When Cu$_3$Sn (I4/mmm, #139) is calculated with MACE-MPA-0 (machine-learned potential) (remark: without LO-TO splitting), the ω$_{max}$(Γ) is 196 1/cm. We ran rev-vdW-DF2 on Y$_2$PdAg (P4/mmm, #123) (remark: without LO-TO splitting) and found that its ω$_{max}$(Γ) is 172 1/cm.